DFT results

Formula & Symmetry & Functional & Remark & Result \\
\hline
Cs$_3$SrMg$_2$Cl$_9$ & P$\bar{3}$m1 & HSE06 & - & calculated minimum direct band gap 6.47 eV; calculated energy gap including spin-orbit interaction 6.35 eV \\
Ba$_2$TbNbO$_6$ & I4/m & HSEsol & 4f levels left out & calculated minimum direct band gap 4.67 eV \\